{"formula": "IIrLaY", "sg": "P-3m1", "xc": "r2SCAN+rVV10", "density [g/cm³]": 7.66, "energy above competing phases [meV/atom]": 24, "cohesive energy [eV/atom]": 5.56, "states at Fermi level [per eV per atom]": 0.26}
{"formula": "ferroelectric potassium dihydrogen phosphate", "observed": "KH2PO4 (I-42d): density = 2.34 g/cm³ (single crystal, at 273 or 293 K)", "xc": "PBE", "density [g/cm³]": 2.19, "energy above competing phases [meV/atom]": -18, "cohesive energy [eV/atom]": 4.51}
{"formula": "NaTiV2O6", "sg": "C2/m", "xc": "r2SCAN+U", "largest atomic moment [μB]": 1.39, "magnetisation [T]": 0.31, "lead of parallel spins over the best other order [meV per magnetic atom]": 2}
{"formula": "Cs₂H₆Si", "sg": "Fm-3m", "xc": "r2SCAN+rVV10", "density [g/cm³]": 3.32, "energy above competing phases [meV/atom]": -122, "cohesive energy [eV/atom]": 2.58}
{"formula": "LiLaSb", "sg": "I4/mmm", "xc": "r2SCAN", "largest atomic moment [μB]": 0.21, "magnetisation [T]": 0.11, "size of the spin polarisation at Fermi level [%]": 43, "lead of parallel spins over the best other order [meV per magnetic atom]": 30}
{"formula": "ErP₂Se₆Tl", "sg": "P2₁", "xc": "r2SCAN+rVV10", "lowest optical vibration at Γ [cm⁻¹]": 34, "highest vibration at Γ, with the longitudinal shift [cm⁻¹]": 509, "mean frequency of the polar vibrations [cm⁻¹]": 67}
{"formula": "HfReTi", "sg": "I4mm", "xc": "r2SCAN", "formation energy [eV/atom]": -0.27}
{"formula": "antifluorite rubidium telluride", "xc": "PBEsol", "volume [Å³/atom]": 49.9}
{"formula": "TlCdBO3", "sg": "P213", "xc": "a calculation of effective masses (r2SCAN on HSE06's structure, without spin-orbit coupling)", "distance from the holes' edge to the other spin's [eV]": 0.00}
{"formula": "MnCoSn", "sg": "P63/mmc", "observed": "density = 9.17 g/cm³ (Ni2In type, 295 K, X-ray density, X-ray powder diffraction)", "xc": "r2SCAN", "density [g/cm³]": 8.56, "cohesive energy [eV/atom]": 3.74, "states at Fermi level [per eV per atom]": 0.36}
{"formula": "F₄FeLi", "sg": "Cmmm", "xc": "r2SCAN+U", "net magnetic moment [μB/atom]": 0.00}
{"formula": "ordered In₀.₅Ga₀.₅P₀.₂₅Sb₀.₆₂₅As₀.₁₂₅", "sg": "Fmm2", "xc": "PET-OMat-S (machine-learned potential)", "volume [Å³/atom]": 29.8}
{"formula": "AgCoCsF₅", "sg": "C2/c", "xc": "a study of an altermagnet's splitting in HSE06 (with r2SCAN's k-mesh correction)", "remark": "from a coarse k-mesh", "mean altermagnetic splitting in HSE06 [eV]": 0.032}
{"formula": "NiPd₂Te₆", "sg": "P-31m", "xc": "r2SCAN+rVV10", "spin polarisation of the current, negative for the minority spin [%]": 0.0, "root-mean-square Fermi velocity [10⁵ m/s]": 5.89, "lowest plasma frequency of any direction [eV]": 4.16, "resistivity times mean free path [10⁻¹⁶ Ω m²]": 17.7, "resistivity times mean free path, along the best axis [10⁻¹⁶ Ω m²]": 17.6, "resistivity times mean free path, along the worst axis [10⁻¹⁶ Ω m²]": 17.8}
{"formula": "KMnO2", "sg": "C2/m", "xc": "r2SCANh", "net magnetic moment [μB/atom]": 0.00}
{"formula": "Ga₂Ge₄Sr", "sg": "Cmcm", "xc": "r2SCAN", "net magnetic moment [μB/atom]": 0.00}